We ran r²SCAN on Au1 Rh1 Ti1 (space group Cmcm) and found that its bare intraband plasma frequency ħω_p is 3.64 eV, its minimum Drude plasma frequency over polarization directions is 2.93 eV, its ħω of the lowest plasmon is 11.70 eV, its percentage of solar radiation absorbed by an opaque slab is 44 %, its visible light transmittance of a 10 nm film is 16 % and its hyperbolic bandwidth is 0.00 eV.
We ran r²SCAN on La3Rh8Pd (space group R-3m) and found that its bare intraband plasma frequency ħω_p is 3.71 eV, its minimum Drude plasma frequency over polarization directions is 2.72 eV, its ħω of the lowest plasmon is 10.15 eV, its localized surface plasmon resonance quality factor −ε<sub>1</sub>/ε<sub>2</sub> at 633 nm is 0.36, its percentage of solar radiation absorbed by an opaque slab is 36 % and its visible light transmittance of a 10 nm film is 18 %.
When Cu3 Se4 Si1 (space group I-42m) is calculated with r²SCAN, the bare intraband plasma frequency ħω_p is 2.75 eV, the minimum Drude plasma frequency over polarization directions is 2.68 eV, the ħω of the lowest plasmon is 1.33 eV, the energy width of the transparent range above the plasmon is 0.00 eV, the percentage of solar radiation absorbed by an opaque slab is 70 % and the visible light transmittance of a 10 nm film is 78 %.
We ran r²SCAN on Mn1 Rh2 Si1 (space group Fm-3m) and found that its bare intraband plasma frequency ħω_p is 4.77 eV, its ħω of the lowest plasmon is 17.50 eV, its percentage of solar radiation absorbed by an opaque slab is 51 %, its visible light transmittance of a 10 nm film is 31 % and its average imaginary part of the interband relative permittivity (800–2500 nm) is 17.